First-principles data

cobalt tellurite (Pnma, orthorhombic) (T = 300 K) was studied in r²SCAN+U, where its phonon thermal conductivity in the a direction inside one 100 nm grain equals 2.5 W/mK, its single-grain lattice thermal conductivity κ$_{l}$ (b axis, 100 nm grain) equals 3.2 W/mK and its lattice contribution to the thermal conductivity along c within one grain of size 100 nm equals 2.3 W/mK. Within r²SCAN, Fe$_{8}$Ir (R-3, rhombohedral) is found to have a formation energy from the elements of -0.08 eV/atom. HgZnTe$_{2}$ (Pmn2$_{1}$, orthorhombic) was studied in HSE06 + SOC, where its a-axis Seebeck coefficient α$_{a}$ (undoped, T = 600 K) equals -283 uV/K, its a-axis Seebeck coefficient α$_{a}$ (undoped, T = 900 K) equals -224 uV/K, its undoped thermopower at 600 K with ∇T along b equals -516 uV/K, its undoped thermopower at 900 K with ∇T along b equals -359 uV/K, its thermoelectric power of the undoped crystal parallel to the c axis at 600 K equals -550 uV/K and its thermoelectric power of the undoped crystal parallel to the c axis at 900 K equals -359 uV/K. Within r²SCAN, MnCoGa$_{2}$ (I4/mmm, tetragonal) is found to have a real dielectric function ε$_{1}$(633 nm) of 4.0 and an imaginary permittivity ε″ at 633 nm of 24. Cs$_{2}$RbAg$_{3}$P$_{2}$ (R-3m, rhombohedral) was studied in r²SCAN+rVV10, where its electric field gradient (EFG) V$_{zz}$ at cesium nuclei equals 2.72 ×10²¹ V/m², its cesium electric field gradient (EFG) asymmetry parameter equals 0.00, its magnitude of C$_{Q}$(Cs) equals 0.225 MHz, its max. NQR freq. (Cs) equals 0.048 MHz, its electric field gradient (EFG) V$_{zz}$ at rubidium nuclei equals -3.16 ×10²¹ V/m² and its rubidium electric field gradient (EFG) asymmetry parameter equals 0.00. Ba$_{3}$NpPu$_{2}$O$_{9}$ (P-3m1, trigonal) was studied in r²SCAN+U, where its net spin moment equals 0.00 Bohr magnetons per atom. Au2CuGa (Fm-3m) was studied in r²SCAN, where its nearest-neighbour Au–Cu distance equals 2.71 Å and its nearest-neighbour Au–Ga distance equals 2.71 Å. NaZnAs (P4/nmm, tetragonal) was studied in r²SCAN, where its Fröhlich polaron constant α of conduction electrons equals 0.654, its E$_{b}$ (electron polaron) equals 17 meV, its e⁻ polaron eff. mass equals 0.28 mₑ, its Fröhlich α (holes) equals 0.853, its hole polaron binding energy equals 22 meV and its h⁺ polaron eff. mass equals 0.42 mₑ. gallium selenide (C2/m, monoclinic) was studied in r²SCAN+rVV10, where its energy above the hull (EAH) equals 17 meV/atom, its E$_{coh}$ per atom equals 3.53 eV/atom and its ρ$_{calc}$ equals 5.00 g/cm^3. In the lab, GaSe (hexagonal, P63/mmc) shows a density of 5.03 g/cm³. Within PBEsol + SOC, L21 AgAuZn$_{2}$ is found to have an rms Fermi velocity √⟨v_F²⟩ of 1.39 ×10⁶ m/s, a logarithmic average phonon frequency ω$_{log}$ of 7.5 meV, a root-mean-square phonon energy ħω_2 weighted by electron–phonon coupling of 11 meV, a λ⟨ω²⟩ of 54 meV², a phonon energy at which the cumulative electron-phonon coupling λ(ω) reaches half its total of 7.3 meV and an energy of the highest-frequency phonon mode of 23 meV. Within r²SCAN, Sc$_{2}$UO$_{6}$ (P4$_{2}$/mnm, tetragonal) is found to have a mean atoms-in-molecules (AIM) charge on Sc of 2.14 e, a mean atoms-in-molecules (AIM) charge on U of 3.02 e and a mean atoms-in-molecules (AIM) charge on O of -1.22 e. Within GGA-PBEsol, LaPd$_{2}$Al (P6$_{3}$/mmc, hexagonal) is found to have a lowest zone-center optical phonon frequency (negative if imaginary) of 55.11 cm⁻¹, a phonon-limited basal-plane resistivity at room temperature of 15.47 μΩ-cm, an e-ph resistivity at room temperature (I ∥ c) of 33.39 μΩ-cm, an electron-phonon coupling constant λ of 0.351 and a 300 K electron mean free path of 7.703 nm. LaOsGe$_{3}$(100) surface (I4mm, tetragonal) (4.4 Å thick film) was studied in GGA-PBEsol, where its work function φ equals 4.19 eV. scandium(III) selenide (R-3, rhombohedral) was studied in r²SCAN, where its Fröhlich α (holes) equals 0.953, its hole polaron binding energy equals 35 meV, its h⁺ polaron eff. mass equals 0.55 mₑ and its average ħω_LO equals 36 meV. Sb-121 Moessbauer spectrometry of CaAg$_{5}$SbO$_{6}$ (P-31c, trigonal) was studied in r²SCAN, where its antimony isomer shift referenced to InSb equals 7.38 mm/s, its Sb quadrupole interaction eQV_zz equals 0.05 mm/s, its electric field gradient (EFG) V$_{zz}$ at antimony nuclei equals -0.119 ×10²¹ V/m² and its antimony electric field gradient (EFG) asymmetry parameter equals 0.00. CsTl$_{5}$O$_{8}$ (C2/m, monoclinic) was studied in HSE, where its calculated band gap equals 1.24 eV. Within r²SCAN+U, CuCr4O12 (C2) is found to have a magnetization of 0.050 T and a spin polarization at the Fermi level of 100 %. Within SCAN+rVV10, LaAlSe$_{2}$ (Cm, monoclinic) (pressurized to 6 GPa) is found to have a median optical transition energy E$_{med}$ of 2.963 eV. Within r²SCAN, BaRh$_{3}$Ge$_{2}$ (Imma, orthorhombic) is found to have a magnitude of C$_{Q}$(Ge) of 37.1 MHz and a max. NQR freq. (Ge) of 5.97 MHz. SrAgBi (P63mc) was studied in r²SCAN, where its second-order elastic constant C$_{44}$ equals 21.70 GPa, its polycrystalline Poisson's ratio ν (Hill average) equals 0.228, its longitudinal sound velocity v$_{l}$ (polycrystalline) equals 3.033 km/s, its S-wave velocity of the polycrystalline material equals 1.801 km/s and its Debye temperature from elastic constants equals 190.7 K. Within r²SCAN, Y$_{6}$AgAl$_{5}$ (Cmmm, orthorhombic) is found to have a V/N of 23.6 Å³ per atom. Within r²SCAN, MnCo$_{2}$Ga$_{3}$ (P4/mmm, tetragonal) is found to have a percent change in lattice parameter a per 1% change in volume of 0.34 and a Δc/c (%) per 1% ΔV/V of 0.33. Within PET-OMAD-S (machine-learned potential), MgAg$_{4}$P$_{2}$ (P4$_{2}$/mnm, tetragonal) is found to have a second-order elastic constant C$_{44}$ of 20.77 GPa, a polycrystalline Poisson's ratio ν (Hill average) of 0.372, a longitudinal sound velocity v$_{l}$ (polycrystalline) of 4.122 km/s, a S-wave velocity of the polycrystalline material of 1.861 km/s and a Debye temperature from elastic constants of 239.2 K. Cs$_{2}$TlBiF$_{6}$ (Fm-3m, cubic) was studied in r²SCAN, where its elastic shear modulus equals 9.9 GPa, its elastic modulus equals 27.0 GPa, its Poisson's ratio equals 0.36, its ρ$_{calc}$ equals 5.61 g/cm^3, its K equals 32.7 GPa and its elastic anisotropy index Aᵁ equals 4.9. Within HSE, interstitial Ti in zinc-blende CdS (F-43m) is found to have an E$_{ZPL}$ (hole capture, initial charge +2) of 1.19 eV, a structural relaxation energy after a defect of charge +2 captures a hole of 0.66 eV, a mean phonon energy of the q → q + 1 hole-capture transition with q = +2 of 35 meV, a lower bound on the Huang–Rhys factor S for hole capture in charge state +2 of 19.0, a classical hole capture barrier (q = +2) of 0.10 eV and an E$_{em}$ (radiative h⁺ capture, initial charge +2) of 0.53 eV. Within r²SCAN+rVV10, Rb$_{3}$NbTe$_{2}$Se$_{2}$ (Fmm2, orthorhombic) is found to have an energy above the hull (EAH) of 30 meV/atom, an E$_{coh}$ per atom of 3.60 eV/atom, a ρ$_{calc}$ of 4.07 g/cm^3 and a heat of formation with spin-orbit effects included of -1.134 eV/atom. Within r²SCAN + SOC, monoclinic Cu$_{2}$SiS$_{3}$ (Cc, monoclinic) is found to have an intrinsic Seebeck coefficient along the direction of highest electrical conductivity at 900 K of -317 uV/K, a zero-doping Seebeck coefficient at 900 K in the second most conductive principal direction of -424 uV/K and a thermoelectric power of the undoped crystal along its least conducting principal axis at 900 K of -266 uV/K. Within r²SCAN, HfZr$_{3}$Se$_{6}$ (C2/m, monoclinic) is found to have a ⟨V$_{Bader}$⟩(Hf) of 13.8 Å^3, a ⟨V$_{Bader}$⟩(Zr) of 14.3 Å^3 and a ⟨V$_{Bader}$⟩(Se) of 29.1 Å^3. Within r²SCAN+U shifted to the HSE06 gap, Sr$_{3}$Fe$_{2}$O$_{4}$Cl$_{2}$ (I4/mmm, tetragonal) is found to have a static refractive index n(0) of 2.00, an electronic dielectric constant of 4.00, a refractive index n (λ = 589 nm) of 2.07, an optical birefringence (λ → ∞) of 0.098, an optical birefringence at 589 nm of 0.145 and an Abbe number V$_{d}$ of 17. MgWB4 (P6/mmm) was studied in r²SCAN, where its W 5d electron count per atom (filled states) equals 4.8, its band center ε_5d − E$_{F}$ of occupied W states equals -4.62 eV, its B 2p electron count per atom (filled states) equals 2.7 and its band center ε_2p − E$_{F}$ of occupied B states equals -5.75 eV. Ba$_{2}$Sr$_{2}$Pt$_{3}$ (C2/m, monoclinic) was studied in r²SCAN, where its volume-normalized absorption cross section of a small nanosphere in water (400–700 nm) equals 17 μm²/μm³ and its volume-normalized absorption cross section of a small nanosphere in water (700–1350 nm) equals 9.8 μm²/μm³. Within r²SCAN, Sc$_{2}$FeIn$_{8}$ (P4/mmm, tetragonal) (remark: metallic, and in good metals electrons carry most of the heat) is found to have a Pugh's ratio B/G of 2.22, a longitudinal wave speed c$_{L}$ of 3.81 km/s, a v$_{t}$ of 2.02 km/s, an average sound velocity of 2.26 km/s, a Θ$_{D}$ of 240 K and a minimum phonon thermal conductivity of 0.56 W/mK.